Calculated properties

compound & symmetry & theory & result & experimental value \\
\hline
NbSi4V & #3 & r2SCAN+DMFT at 600 K with a fixed double counting & magnetic-ion contribution to the states at the poorer edge of the DMFT gap (0 if there is no gap or a wide band sets it) 0.00 %; electronic heat capacity coefficient by DMFT 7.02 mJ/(mol K²) & - \\
Ba12Pd5Pt & #12 & r2SCAN+rVV10 & formation energy relative to the convex hull 2 meV per atom; cohesive energy per atom 3.52 eV atom⁻¹; density of states at the Fermi energy 0.45 per eV per atom; γ_band 18.9 mJ/(mol K²); D_calc 4.89 g/cm³; formation energy per atom including spin-orbit coupling -0.447 eV atom⁻¹ & - \\
MgO2Zn & #26 & DFT-r2SCAN & C_v(50 K) 10.0 J/(mol K); C_v(100 K) 28.4 J/(mol K); C_v(200 K) 58.8 J/(mol K); C_v(298 K) 76.0 J/(mol K); C_v(600 K) 92.8 J/(mol K); C_v(1000 K) 97.2 J/(mol K) & - \\
BaNiSi & #129 & PBEsol+DMFT & γ 5.019 mJ/(mol K²) & - \\
orthorhombic barium fluoride (BaF2) & #62 & DFT-PBEsol & lowest zone-centre optic mode frequency (negative when imaginary) 38.37 1/cm; isotropically averaged linear thermal expansion coefficient (TEC) at 300 K 22.65 ppm/K; Grüneisen parameter at 300 K 1.806; C_p(300 K) 72.36 J/(mol K); standard entropy at 298.15 K 99.42 J/(mol K) & BaF2 (CaF2 structure, Fm-3m): Grüneisen parameter = 1.57 (thermodynamic); BaF2 (Fm-3m): standard entropy = 96 J/(mol K) (298 K); BaF2 (fluorite, Fm-3m): heat capacity = 71.21 J/(mol K) (298 K) \\
Cu16Sr2Zn & #160 & DFT-r2SCAN & formation energy relative to the convex hull 23 meV per atom; cohesive energy per atom 3.58 eV atom⁻¹; density of states at the Fermi energy 0.30 per eV per atom; γ_band 13.3 mJ/(mol K²); D_calc 7.74 g/cm³ & - \\
Sc2Si2Ti & #127 & DFT-r2SCAN & formation energy relative to the convex hull 62 meV per atom; cohesive energy per atom 5.18 eV atom⁻¹; density of states at the Fermi energy 0.42 per eV per atom; γ_band 4.95 mJ/(mol K²); D_calc 3.54 g/cm³ & - \\
Ge3SiO8 & P3221 & DFT-r2SCAN & equilibrium volume at 300 K 13.48 A^3/atom; density at 300 K 3.84 g/cm³; bulk modulus K_0 in the static approximation 42 GPa; bulk modulus B at 0 K 41 GPa; bulk modulus B at 300 K 40 GPa; isobaric heat capacity at 300 K 202 J/(mol K) & - \\